Q: What does r²SCAN give for inverse Heusler AlCuFe<sub>2</sub>?
A: The mass density is 6.89 g/cm^3, the signed distance to the hull of all other phases (positive above) is 73 meV atom⁻¹, the cohesive energy is 4.31 eV atom⁻¹ and the density of states at the Fermi level is 0.47 per eV per atom.

Task: estimate the PBEsol result for VWCN (P3m1) (remark: without LO-TO splitting).
Answer: highest Γ-point phonon frequency 732 cm^-1

Q: What does r2SCAN+D4 give for SiI<sub>3</sub> (R-3)?
A: The calculated minimum direct band gap is 3.25 eV.

Task: estimate the r²SCAN result for SnMgP<sub>2</sub> (I-42d).
Answer: mass density 3.40 g/cm^3, signed distance to the hull of all other phases (positive above) -10 meV atom⁻¹ and cohesive energy 3.35 eV atom⁻¹

Task: estimate the PBE result for a neutral O interstitial in TiIr2Al (P4/mmm) (32-atom cell).
Answer: density of states N(E) averaged over approximately E<sub>F</sub> ± 0.4 eV 0.389 states/eV per atom

Q: What does r2SCAN+U give for FeNa<sub>3</sub>O<sub>4</sub> (P2/c)?
A: The largest atomic magnetic moment is 2.69 μ_B, the saturation magnetic polarisation J<sub>s</sub> is 0.00 T and the E(lowest non-FM order) − E(FM) is -27 meV per magnetic atom.

Task: estimate the DD-r2SCANH with spin-orbit coupling result for LaNa<sub>3</sub>OBr<sub>4</sub> (P4/nmm).
Answer: calculated band gap E<sub>g</sub> 6.5 eV

Task: estimate the rigid-ion Morse (force field) result for Sn3GeO8 (Immm).
Answer: atomic volume 11 Å³ per atom